Compound & Space group & Functional & Result \\
\hline
intermetallic Ca6Mg2Cu3Ag & I4mm, tetragonal & GGA-PBEsol & unit cell volume 593.8 Å³; number of atoms in the cell 24; volume per atom 24.74 Å³ \\
thallium molybdenum fluoride TlMoF4 & P2_1/c, monoclinic & r²SCAN & unit cell volume 810.7 Å³; number of atoms in the cell 48 \\
europium titanate (EuTiO3) & I4/mcm, tetragonal & r²SCAN & conventional cell volume 235.8 Å³; number of atoms in the cell 20; volume per atom 11.79 Å³ \\
AlAuSSe & P-1, triclinic & r²SCAN & conventional cell volume (8 atoms) 164.0 Å³ \\
CaHg10S8TcTe4 & P1, triclinic & r2SCAN+rVV10 & volume of the conventional unit cell (24 atoms) 665.0 Å³; volume per atom 27.71 Å³ \\
strontium zinc arsenide SrZn2As2 & P-3m1, trigonal & r2SCAN+rVV10 & unit cell volume (Z = 1) 110.2 Å³ \\
strontium calcium gold phosphide SrCaAuP & F-43m, cubic & r²SCAN & unit cell volume 393.6 Å³; number of atoms in the cell 16; volume per atom 24.60 Å³ \\
Li6Nb5WOF35 & P1 & r2SCAN+rVV10 & cell volume V (48 atoms) 559.2 Å³; volume per atom 11.65 Å³ \\